Computed values

At the HSE06+D3 level, CS2 [#60] (remark: doubtful) shows a CBM effective mass of 1.52 m₀.

According to DFT (r2SCAN), zinc-blende GeSi [#216] has a CBM effective mass of 0.29 m₀.

At the DFT (PBEsol) level, BiMg4Se2Cl [#139] shows a CBM effective mass of 0.28 m₀.

According to DFT (LDA), Mo3S3SeTe2 [#8] has a CBM effective mass of 0.70 m₀.

At the DFT (r2SCAN) level, KTP-type KSnO5As shows a CBM effective mass of 0.41 m₀.

At the DFT (r2SCAN) level, AgNbAs2O8 [#164] shows a CBM effective mass of 1.10 m₀.

According to hybrid DFT (HSE06), PtFeHf2Sb2 [#122] (-1.2% biaxial strain in the (001) plane) (remark: doubtful: the k-points may have missed a band edge, or a crossing of bands) has a CBM effective mass of 1.17 m₀.

According to r2SCAN+rVV10, C9H11AlN2 [#12] has a CBM effective mass of 9.50 m₀.

At the DFT (r2SCAN) level, AgAs2O6 [#12] shows a CBM effective mass of 1.40 m₀.

According to DFT (r2SCAN), Bi4O5Br2 [#4] has a CBM effective mass of 0.55 m₀.

At the HSE06 + SOC level, 54R-ZnS [#160] shows a CBM effective mass of 0.21 m₀. Experimentally, ZnS (hexagonal (C6v)) has an electron mass of 0.28 m_e (single crystal).

According to r2SCAN+D3(BJ)-ATM, Pt2CaBaO6 [#38] (remark: doubtful) has a CBM effective mass of 1.16 m₀.

At the DFT (r2SCAN) level, Ag4SF [#2] shows a CBM effective mass of 0.42 m₀.

At the r2SCAN+D3(BJ) level, Bi2Sb2SSeTe4 [Cm] shows a CBM effective mass of 0.15 m₀.

At the DFT (r2SCAN) level, TaPuBa2O6 [#12] shows a CBM effective mass of 3.80 m₀.

According to HSE06+D3(BJ), ScOF [#59] (remark: doubtful) has a CBM effective mass of 1.76 m₀.

At the DFT (r2SCAN) level, K3SbO3 [P213] shows a CBM effective mass of 2.00 m₀.

At the r2SCAN+U level, Li5Mn3O8 [P1] shows a CBM effective mass of 5.00 m₀.

At the r2SCAN+rVV10 level, HoO2H2Cl [#11] shows a CBM effective mass of 0.99 m₀.

According to TASK, Ca3Se2Te [#164] has a CBM effective mass of 0.40 m₀.

According to r2SCAN+rVV10, Zn2KBr5 [#11] has a CBM effective mass of 0.34 m₀.

According to r2SCAN+rVV10, Au2Na3KSb2 [#6] has a CBM effective mass of 0.23 m₀.

At the DFT (r2SCAN) level, UCdLi2Se4 [#10] shows a CBM effective mass of 4.60 m₀.

At the DFT (r2SCAN) level, GaScO3 [#148] shows a CBM effective mass of 2.40 m₀.